Task: estimate the MS2 result for CeO (cerium monoxide) (Fm-3m, #225).
Answer: unit cell volume 119.7 Å³ and number of atoms in the cell 8

Q: What does TM give for InYPo2 (R-3m)?
A: The unit cell volume (hexagonal axes, Z = 3) is 412.6 Å³ and the volume per atom is 34.38 Å³.

Q: What does rigid-ion Morse (force field) give for BaSrSnTiO6 (Pmmm, #47)?
A: The unit cell volume is 130.8 Å³, the number of formula units Z is 1 and the volume per atom is 13.08 Å³.

Q: What does DFT (PBEsol) give for Ti5RhAl10 (P4mm, #99)?
A: The unit cell volume is 245.3 Å³, the number of atoms in the cell is 16 and the volume per atom is 15.33 Å³.

Q: What does DFT (PBEsol) give for wurtzite SiGe (P63mc)?
A: The unit cell volume (4 atoms) is 86.68 Å³.

Task: estimate the HSEsol result for Mg2SiSe4 (I-4, #82).
Answer: unit cell volume (14 atoms) 348.7 Å³

Q: What does SevenNet-0 (machine-learned potential) give for TiMoGe4 (Cmmm)?
A: The unit cell volume (Z = 2) is 190.9 Å³ and the volume per atom is 15.91 Å³.

Q: What does rev-vdW-DF2 give for CuGeO2 (P4/nmm)?
A: The unit cell volume (8 atoms) is 107.4 Å³.